r2SCAN+U run on CaCrF5 (C2/c) finished: me* (DOS) = 7.0 m_0, Nc at room temperature = 4.6e+20 cm^-3, energy distance to the next-lowest conduction band with the same spin orientation = 0.76 eV, valence-band hole effective mass = 22 m_0, density of states effective mass of holes = 18 m_0, valence band effective density of states Nv at room temperature = 1.9e+21 cm^-3
DD-r2SCANH with spin-orbit coupling run on Cu2CdSiTeS3 (Cm) finished: excess of the smallest direct bandgap over the fundamental bandgap at the DD-r2SCANH level = 0.03 eV
r2SCAN meta-GGA run on tetragonal Pd4Ag3Al (I4/mmm) finished: real permittivity ε′ at 633 nm = -6.0, imaginary dielectric function ε2(633 nm) = 18
r2SCAN meta-GGA run on BaLaPb (I4/mmm) finished: ρ_calc = 6.50 g/cm³, E_compound − E_competing phases = 30 meV/atom, energy of cohesion = 3.61 eV per atom, density of states at the Fermi level = 0.48 per eV per atom
DFT-LDA run on orthorhombic InPbClI2 (Cmcm), 2D sheet, 3 ML finished: VBM depth below vacuum = 5.60 eV
r2SCAN meta-GGA run on cubic TlRaO3 (Pm-3m) finished: r2SCAN full-QHA average linear CTE at room temperature = 21.7 ppm/°C, fraction of the positive contribution to thermal expansion canceled by modes with negative Grüneisen parameters at room temperature (r2SCAN) = 0.00 %, Eα² at room temperature (Young's modulus E, mean linear CTE α from r2SCAN) = 50.2 J/(m³ K²)
r2SCAN+rVV10 run on trigonal HgSnSe (P3m1) finished: electron occupation of the 5d subshell per mercury atom = 9.9, band center ε_5d − EF of occupied Hg states = -7.36 eV, electron occupation of the 5s subshell per tin atom = 1.9, band center ε_5s − EF of occupied Sn states = -6.89 eV, electron occupation of the 5p subshell per tin atom = 2.1, electron occupation of the 4p subshell per selenium atom = 4.6
r2SCAN meta-GGA run on monoclinic MnAu6Al2 (C2/m) finished: DOS(EF) (with SOC) = 0.26 per eV per atom
r2SCAN meta-GGA run on tetragonal BaZn2AlSn (I4mm), tin-119 Mössbauer spectra finished: Sn isomer shift δ (vs. CaSnO3 or SnO2) = 1.93 mm/s, quadrupole splitting (QS) at the Sn site = -0.22 mm/s, principal EFG component Vzz at the Sn site = 2.60 ×10²¹ V/m², EFG asymmetry parameter η at the Sn site = 0.00
r2SCAN+rVV10 run on monoclinic C6H3Li2N3O7 (101) (P21), top layer O, then Li and OH finished: change in distance of the outermost O atoms from the slab midplane on relaxation = 0.11 Å
r2SCAN meta-GGA run on Ti2Pt2AlSb (I-42d) finished: shortest Ti–Pt bond length = 2.55 Å, shortest Pt–Al bond length = 2.59 Å, shortest Pt–Sb bond length = 2.69 Å
r2SCAN+rVV10 shifted to the HSE06 gap run on triclinic C14H13Cl2NO2S (P-1) finished: photon energy at which the direct absorption coefficient reaches 1 μm⁻¹ = 4.50 eV, computed absorption onset relative to the band gap = 0.02 eV, photon energy at which the direct absorption coefficient reaches 10 μm⁻¹ = 4.80 eV, direct contribution to the absorption coefficient at 589 nm = 0.00 per μm, ideal solar cell efficiency η (thickness L = 0.5 μm, direct absorption) = 0.0 %
r2SCAN+rVV10 run on Ta2FeCoNi4 (Cmmm) finished: V/N = 12.1 Å³/atom
r2SCAN meta-GGA run on chalcopyrite ZnGeP2 (I-42d) finished: largest linear electro-optic coefficient = 3.00 pm/V, maximum electro-optic figure of merit n³r = 103 pm/V, maximum n³r/ε with ε along the applied field = 8.46 pm/V
r2SCAN meta-GGA run on tetragonal CaScPt2Al (I-4m2) finished: reflectance dip wavelength = 420 nm, minimum reflectance of the dip = 33 %
r2SCAN meta-GGA run on tetragonal La2NiPtC (P4/mmm) finished: real permittivity ε′ at 633 nm = 1.9, imaginary dielectric function ε2(633 nm) = 14